DFT results

BaCaAlF7 (P2/c) was studied in r²SCAN+rVV10, where its total spin moment per formula unit equals 0.00 μB.
KNaO₄S (Cmcm) was studied in r2SCAN meta-GGA, where its total spin moment per formula unit equals 0.00 μB.
Within r2SCAN meta-GGA, CrHgO₆Te (C2/c) is found to have a total spin moment per formula unit of 0.00 μB.
Fe₄NiPd₃ (I4/mmm) was studied in SOGGA11, where its total spin moment per formula unit equals 12.81 μB.
Within r2SCAN meta-GGA, Sm2NiBi4 (P-4m2) (remark: 4f moments left out) is found to have a total spin moment per formula unit of 0.00 μB.
V5Ru3B12 (P-6m2) was studied in r2SCAN meta-GGA, where its total spin moment per formula unit equals 0.00 μB.
AuReTaTi (P4/nmm) was studied in r2SCAN meta-GGA, where its total spin moment per formula unit equals 0.00 μB.
Br₈Co₂RbTl (P-1) was studied in r²SCAN+U+rVV10, where its total spin moment per formula unit equals 0.00 μB.
Al₃BC₃ (P6₃/mmc) was studied in HSE06 hybrid DFT, where its total spin moment per formula unit equals 0.00 μB.
Within DFT (PBE), Cr₅MnSb₃ (Imm2) (remark: another spin order may be lower) is found to have a total spin moment per formula unit of 2.14 μB.
Within r2SCAN meta-GGA, Be3MnN3 (C2221) is found to have a total spin moment per formula unit of 0.00 μB.
Within DFT (PBEsol), Al₄Zr₅ (P6₃/mcm) is found to have a total spin moment per formula unit of 0.00 μB.
Within r²SCAN+rVV10, GaGe₃Ru₄ (P4/mmm) is found to have a total spin moment per formula unit of 0.00 μB.
Within r²SCAN+rVV10, Ba₆In₂O (C2/m) (remark: the magnetic order is undecided) is found to have a total spin moment per formula unit of 0.98 μB.
Sc2NpO6 (P42/mnm) was studied in r2SCAN meta-GGA, where its total spin moment per formula unit equals 0.00 μB.
Na₄O₄Rh (I4/m) was studied in r2SCAN meta-GGA, where its total spin moment per formula unit equals 0.00 μB.